First-principles data

Compound  Space group  Functional  Result
Ta1 W2  No. 63  MACE-MPA-0 (machine-learned potential)  unit cell volume 200.4 Å³; number of atoms in the cell 12
Mg3VCo4  R-3m  SevenNet-0 (machine-learned potential)  unit cell volume (hexagonal axes, Z = 3) 317.4 Å³
Ag1 Au6 Li1  No. 65  r²SCAN  unit cell volume 271.9 Å³; number of atoms in the cell 16
D023 HfAl3  No. 139  r²SCAN  unit cell volume 269.6 Å³; number of atoms in the cell 16
Ag1 F2 K1  No. 166  r²SCAN  unit cell volume (hexagonal axes, Z = 3) 252.6 Å³
Cu1 Mn13 Te24 Zn10  No. 21  r²SCAN+rVV10  unit cell volume (Z = 2) 2823 Å³
Ti3O3N2  Cmcm  HSE06  unit cell volume 362.2 Å³; number of atoms in the cell 32
Ba1 Fe1 K1 S4  No. 62  r²SCAN+rVV10  unit cell volume 705.9 Å³; number of formula units Z 4